First-principles data

KCu2IBrCl [P21/m] by r2SCAN+rVV10 -> EFG V$_{zz}$ (K) 0.69 ×10²¹ V/m², (V$_{xx}$ − V$_{yy}$)/V$_{zz}$ at the K site 0.29, modulus of the potassium nuclear quadrupole coupling e²Qq/h 1.01 MHz, highest pure quadrupole resonance frequency of potassium 0.511 MHz, EFG V$_{zz}$ (Cu) 2.25 ×10²¹ V/m², (V$_{xx}$ − V$_{yy}$)/V$_{zz}$ at the Cu site 0.47
2H-YCuO2 [P63/mmc] by r²SCAN -> volume 15.3 A^3/atom
TmNi4P2 [P42/mnm] by r²SCAN -> ε″ (interband, 0.5 eV) 111, ε″ (interband, 0.75 eV) 53, ε″ (interband, 1 eV) 32, ε″ (interband, 1.25 eV) 24, ε″ (interband, 1.5 eV) 20, ε″ (interband, 2 eV) 13
tetragonal ScCo$_8$ [I4/mmm] by r²SCAN -> volume 11.8 A^3/atom